* monoclinic LiSbO₃ (C2/m), element: Li, temperature: 800, vacancies: 2: PET-MAD, by classical dynamics (remark: the mean slope of a curved Arrhenius plot) activation energy of lithium self-diffusion with 2% vacancies on the lithium sublattice from molecular dynamics with a universal machine-learning interatomic potential 0.48 eV